crystal & symmetry & theory & crystallographic density D$_x$ [g/cm^3] & signed distance to the hull of all other phases (positive above) [meV/atom] & E$_{coh}$ per atom [eV/atom] & Fermi-level density of states [per eV per atom] \\
\hline
LaAgIn5 & P4/mmm & r2SCAN+rVV10 & 7.68 & 13 & 3.31 & 0.43 \\
Cd1 Ni6 Sb1 & Fm$\bar{3}$m, No. 225 & r²SCAN & 9.73 & 85 & 3.91 & 0.72 \\